In3Al2P2Sb3 (R3m) | HSE06 | unit cell volume (hexagonal axes): 865.2 Å³ | number of atoms in the cell: 30
Al2ScLaO6 (P-3m1, #164) | optB88-vdW | unit cell volume: 122.0 Å³ | number of atoms in the cell: 10 | volume per atom: 12.20 Å³
inverse perovskite SnCe3N | r2SCAN | unit cell volume (5 atoms): 122.7 Å³
Al8PAs7 (R3m, #160) | PET-OMat-S (machine-learned potential) | volume of the conventional unit cell (hexagonal axes): 1114 Å³ | number of formula units Z: 3
ferroelectric orthorhombic zirconium oxide | rigid-ion Morse (force field) | unit cell volume (Z = 4): 137.0 Å³ | volume per atom: 11.41 Å³
V2Nb (I41/amd, #141) | HISS | unit cell volume: 176.5 Å³ | number of formula units Z: 4
GdPd2Si3 (P6/mmm) | SOGGA | unit cell volume: 95.76 Å³ | number of formula units Z: 1
Ni3CoSi8 (Pm-3m, #221) | r2SCAN | volume of the conventional unit cell: 153.2 Å³ | number of formula units Z: 1 | volume per atom: 12.77 Å³
zinc gallium sulfide (C2/m, #12) | rVV10 | unit cell volume (Z = 2): 294.3 Å³
Yb4Sb2O (I4/mmm, #139) | PBEsol | unit cell volume (Z = 2): 331.8 Å³
In4ScN5 (I-4m2, #119) | PBEsol | volume of the conventional unit cell: 304.2 Å³ | number of formula units Z: 2 | volume per atom: 15.21 Å³
gamma-trilithium vanadate | PET-OMat-S+D3(BJ) (machine-learned potential) | cell volume V (Z = 4): 342.8 Å³ | volume per atom: 10.71 Å³
Cd3Ag2Cl8 (R-3m, #166) | r2SCAN+rVV10 | unit cell volume (hexagonal axes): 983.2 Å³ | number of atoms in the cell: 39
AlTaO4 (I-4m2) | r2SCAN | unit cell volume: 137.2 Å³ | number of formula units Z: 2
CuTiHf (P4/nmm, #129) | PET-OMat-S (machine-learned potential) | volume of the unit cell: 102.2 Å³ | number of atoms in the cell: 6
Sr4SSe3 (Cmmm, #65) | LDA | cell volume V (16 atoms): 449.3 Å³
Ga2In2Ba (I4/mmm, #139) | PET-OMat-S (machine-learned potential) | cell volume V: 269.2 Å³ | number of formula units Z: 2
Ca2LiSbO (P4/mmm, #123) | rMS-RPBEl | unit cell volume: 103.5 Å³ | number of formula units Z: 1
Ga3AlNP3 (Amm2) | r2SCAN | volume of the unit cell: 282.0 Å³ | number of atoms in the cell: 16
BeCd2HgTe4 (I-42m) | TPSSh | cell volume V: 509.6 Å³ | number of formula units Z: 2
fcc gold | PBEsol | volume of the conventional unit cell (4 atoms): 68.01 Å³
Pt2ZrS6 (C2/m, #12) | r2SCAN+rVV10 | volume of the unit cell: 363.4 Å³ | number of atoms in the cell: 18
SrRbH2F (P4/mmm, #123) | HSE06 | unit cell volume (5 atoms): 109.6 Å³
GaCuLi6 (P-6m2, #187) | r2SCAN (remark: doubtful) | unit-cell volume (Z = 1): 124.2 Å³
C6H12O2 (P-1, #2) | r2SCAN+D3(BJ)-ATM | volume of the unit cell (40 atoms): 332.6 Å³
strontium tin oxide (P63/mmc, #194) | PBEsol | conventional cell volume (10 atoms): 149.6 Å³
palladium aluminate (Fd-3m, #227) | PBEsol | conventional cell volume (Z = 8): 571.6 Å³
sodium zinc antimonide (P4/nmm, #129) | PBE | cell volume (Z = 2): 150.3 Å³
Cu3Ni (P63/mmc) | r2SCAN | cell volume (8 atoms): 89.17 Å³ | volume per atom: 11.15 Å³
dhcp La (P63/mmc) | r2SCAN+D4 | cell volume (4 atoms): 146.8 Å³
Al4PAs2Sb (Cm, #8) | PET-MAD-S 1.6+D3(BJ) (machine-learned potential) | volume of the unit cell: 375.6 Å³ | number of formula units Z: 2
SnPb (F222, #22) | PBEsol | unit cell volume: 1164 Å³ | number of formula units Z: 20